When La8RuZn2 in C2/m is calculated with r²SCAN, the energy above hull is 60 meV/atom, the cohesive energy is 3.88 eV/atom, the states at Fermi level is 1.10 per eV per atom, the unenhanced Sommerfeld coefficient is 28.6 mJ/(mol K²) and the density is 6.55 g/cm³.